DFT results

LDA predicts that RuPtPdNi5 (P4/mmm) has a cell volume V of 92.74 Å³ and a number of formula units Z of 1.

SevenNet-0 (machine-learned potential) predicts that cubic cerium tin sulfide CeSn$_{3}$S$_{8}$ (Pm$\bar{3}$m) has a unit cell volume (12 atoms) of 268.0 Å³.

LDA predicts that rhombohedral graphite (C) (R$\bar{3}$m) (remark: doubtful: the pseudopotential, basis or grid may have caused an error) has a volume of the conventional unit cell (hexagonal axes, 6 atoms) of 50.19 Å³.

PBE+D3(BJ) predicts that Al4PAs3 (P-4m2) has a conventional cell volume of 177.3 Å³ and a number of atoms in the cell of 8.

PET-OMat-S (machine-learned potential) gives orthorhombic Ti$_{2}$NbFe intermetallic (Cmmm) a conventional cell volume of 122.6 Å³ and a number of atoms in the cell of 8.

PBE gives orthorhombic tridymite (SiO$_{2}$) (C222$_{1}$) a cell volume V of 355.4 Å³ and a number of atoms in the cell of 24.

r2SCANh gives CdGeO3 ilmenite (R-3) a unit cell volume (hexagonal axes, Z = 6) of 336.3 Å³.

r2SCAN+rVV10 predicts that rhombohedral platinum selenide Pt$_{2}$Se$_{3}$ (R$\bar{3}$m) has a volume of the unit cell (hexagonal axes) of 607.5 Å³ and a number of formula units Z of 6.

BEEF-vdW gives orthorhombic rubidium magnesium oxide Rb$_{2}$MgO$_{2}$ (Ibam) a unit-cell volume of 408.2 Å³ and a number of atoms in the cell of 20.

r2SCAN+rVV10 gives hexagonal hafnium indium aluminum carbide Hf$_{4}$In$_{3}$AlC$_{2}$ (P$\bar{6}$m2) a unit cell volume (10 atoms) of 187.4 Å³.

r2SCAN predicts that orthorhombic Cu$_{2}$SnSiP$_{4}$ (Fmm2) has a cell volume of 616.5 Å³ and a number of formula units Z of 4.

r2SCAN predicts that tetragonal strontium magnesium oxide SrMgO$_{2}$ (P4/nmm) has a unit-cell volume of 109.3 Å³ and a number of formula units Z of 2.

PET-OMAD-S (machine-learned potential) gives L12 LuPt$_{3}$ a unit cell volume (4 atoms) of 65.63 Å³.

PBEsol predicts that orthorhombic TaW$_{2}$SiGe (Pmc2$_{1}$) has a volume of the unit cell (20 atoms) of 303.8 Å³.

r2SCAN gives rhombohedral bismuth chromium indium oxide Bi$_{2}$CrInO$_{6}$ (R3) a conventional cell volume (hexagonal axes) of 395.7 Å³ and a number of formula units Z of 3.

r2SCAN+rVV10 gives monoclinic mercury uranium oxide Hg$_{2}$UO$_{4}$ (P2/m) a unit cell volume of 122.4 Å³, a number of atoms in the cell of 7 and a volume per atom of 17.49 Å³.